CoDySi2 (space group Cmcm) | r2SCAN | states at the Fermi level per eV per atom of its element (Dy 5d) 0.47 | states at the Fermi level per eV per atom of its element (Co 3d) 0.68 | states at the Fermi level per eV per atom of its element (Si 3p) 0.20